Calculated properties

Task: estimate the r²SCAN result for MoPd₇ [I4/mmm] (-2.25% biaxial strain parallel to (100)).
Answer: average DOS within approximately ±0.2 eV of the Fermi level 0.842 states/eV per atom, energy difference ΔE with respect to the unstrained lattice 12.54 meV atom⁻¹ and avg. in-plane stress (+ = tension) -6.210 GPa

Task: estimate the rVV10 result for CTe2 [R-3m].
Answer: elastic constant C44 1.57 GPa

Q: What does HSE give for amorphous As₁₄Ge₆Te₈₀ (remark: a learned potential made the glass)?
A: The calculated electronic band gap ignoring tail states is 1.268 eV.

Q: What does r²SCAN give for Ti2NbAuN [P4/mmm]?
A: The calculated Eg^SOC is 0.00 eV.